We ran r2SCAN on F1 I1 La5 Si2 (C2/c, monoclinic) and found that its magnetic moment is 0.00 μB/formula unit.